First-principles data

Sr2CaO3 in P-3m1 by DFT-HSE06 -> optical permittivity ε_opt 3.37, RI 1.84, birefringence δ 0.001, sub-bandgap reflectance 0.087, αe 10.1 Å³ per formula unit
ZnSc2Se4 spinel by DFT-r2SCAN -> optical permittivity ε_opt 8.01, ionic contribution to the dielectric constant 8.47, RI 2.83, birefringence δ 0.000, sub-bandgap reflectance 0.228, αe 27.8 Å³ per formula unit